Calculated properties

- C$_{2}$FeO$_{6}$Tl [R-3, #148]: r²SCAN+U electron effective mass in the ab plane 5.4 m_0
- Ac$_{3}$MnNi$_{2}$O$_{9}$ [P-3m1, #164]: r²SCAN+U N(E$_{F}$) including spin-orbit coupling 0.07 per eV per atom
- InSbSeS2 [P21/m]: r²SCAN+rVV10 ratio of bulk to shear moduli (K/G) 1.61, longitudinal acoustic velocity 2.93 km s⁻¹, transverse elastic wave velocity v$_{t}$ 1.71 km s⁻¹, mean acoustic wave velocity 1.89 km s⁻¹, Θ$_{D}$ 190 K, minimum lattice contribution to the thermal conductivity 0.40 W m⁻¹ K⁻¹
- P(010) [Cmce]/CuGaSe$_{2}$(110) [I-42d]: r²SCAN+rVV10 with HSE06 band edges VBO (P − CuGaSe$_{2}$) 1.06 eV, CBO (P − CuGaSe$_{2}$) 0.0913 eV
- FHLa$_{2}$S$_{2}$ [P-6m2, #187], using the La$_{2}$Se$_{2}$HF cell parameters: PBEsol incompressibility 65 GPa
- OP$_{3}$Sr$_{3}$Ta [Pnma, #62]: r²SCAN+rVV10 second-order elastic constant C$_{44}$ 16.5 GPa, second-order elastic constant C$_{55}$ 23.4 GPa, second-order elastic constant C$_{66}$ 22.8 GPa
- MoO$_{12}$Se$_{3}$Y$_{2}$ [P-1, #2], F replacing O, site multiplicity 2, Wyckoff letter i, coordinates 0.08, 0.6, 0.38: r²SCAN with HSE06 band edges number of unpaired electrons (q = +1) 0.00, number of unpaired electrons (q = 0) 1, number of unpaired electrons (q = -1) 0.00
- RbKS [Pnma], holes: r²SCAN+SOC maximum PF/τ at 600 K 9.0 ×10¹⁰ W/(m K² s)
- iron(III) vanadate [Pnc2, #30]: r²SCAN+U mean atoms-in-molecules (AIM) basin volume for Fe 7.6 Å^3, mean atoms-in-molecules (AIM) basin volume for V 6.4 Å^3, mean atoms-in-molecules (AIM) basin volume for O 11.6 Å^3
- BaTe$_{3}$(001) [P-42$_{1}$m]/CdSnP$_{2}$(100) [I-42d]: r²SCAN+rVV10 with HSE06 band edges VBO (BaTe$_{3}$ − CdSnP$_{2}$) -0.23 eV, CBO (BaTe$_{3}$ − CdSnP$_{2}$) -0.05 eV
- Ni$_{4}$Sc$_{3}$Si$_{4}$ [Immm, #71]: r²SCAN free-carrier plasma frequency 3.94 eV, r.m.s. Fermi speed 4.18 ×10⁵ m/s, product of resistivity and mean free path 14.0 ×10⁻¹⁶ Ω m², plasma frequency along the direction where it is lowest 2.72 eV, largest principal plasma frequency 5.27 eV, resistivity scaling figure of merit ρλ for the best axis 7.85 ×10⁻¹⁶ Ω m²
- tripotassium phosphide [P6$_{3}$/mmc, #194], ε$_{biax}$ = +1.2% in the (0001) plane: PBEsol atomic volume 35 Å³/atom
- Au$_{3}$PtSr$_{6}$ [P2$_{1}$/c, #14]: r²SCAN d$_{NN}$(Sr–Pt) 2.94 Å, d$_{NN}$(Sr–Au) 3.06 Å
- PdAg4 [Immm]: PET-OMAD-S (machine-learned potential) incompressibility 127 GPa
- CTaTi$_{2}$Zn [P4/mmm, #123]: r²SCAN theoretical SOC-corrected band gap 0.00 eV
- Mg$_{4}$Sr$_{5}$ [C2/m, #12]: r²SCAN second-order elastic constant C$_{44}$ 13.6 GPa, second-order elastic constant C$_{55}$ 6.3 GPa, second-order elastic constant C$_{66}$ 13.3 GPa, second-order elastic constant C$_{15}$ -1.1 GPa, second-order elastic constant C$_{25}$ 0.2 GPa, second-order elastic constant C$_{35}$ -2.4 GPa